Calculated properties

formula & space group & system & functional & result \\
\hline
NaCo(SO4)2 & C2/m, #12 & - & r2SCAN+U & formation energy -1.61 eV/atom \\
C$_{30}$H$_{32}$N$_2$ & P$\bar{1}$ & - & r2SCAN+rVV10 & gap slope with pressure -132 meV/GPa; theoretical gap slope with log volume 1.40 eV; theoretical least direct gap slope with log volume 1.36 eV; hydrostatic bulk modulus 10.7 GPa \\
Tc$_4$N(100) slab & C2/m & - & r²SCAN & surface energy 2.22 J/m2 \\
Ga$_2$Al$_2$GeO$_8$ & C2/m & at 300 K & r²SCAN & lattice thermal conductivity 22 W/(m K); isotopically pure lattice thermal conductivity 23 W/(m K); lattice thermal conductivity in 100 nm grains 12 W/(m K); lattice thermal diffusivity 8.1 mm²/s; isochoric heat capacity 2.76 MJ/(m³ K); heat capacity weighted anharmonic linewidth percent of frequency 0.96 \\
CaCuAsO4 & Imma & electrons & HSE06 + SOC & Seebeck coefficient at 900 K (doping 1e+18 per cm³) -589 μV/K; Seebeck coefficient at 900 K (doping 1e+19 per cm³) -392 μV/K; Seebeck coefficient at 900 K (doping 1e+20 per cm³) -202 μV/K; Seebeck coefficient at 900 K (doping 1e+21 per cm³) -67 μV/K \\
SrTi$_2$Bi$_2$O & P4/mmm & - & r²SCAN & volume 23.2 Å³/atom \\
Sr$_2$CoZnN & P4/mmm & - & r²SCAN & plasma frequency 2.98 eV; rms Fermi velocity 4.09 ×10⁵ m/s; resistivity times mean free path 24.8 ×10⁻¹⁶ Ω m²; lowest plasma frequency 2.90 eV; highest plasma frequency 3.15 eV; resistivity times mean free path along best axis 22.7 ×10⁻¹⁶ Ω m² \\
NaCrSi$_2$O$_6$ pyroxene & - & - & HSE06 & magnetic moment 0.30 μB/atom \\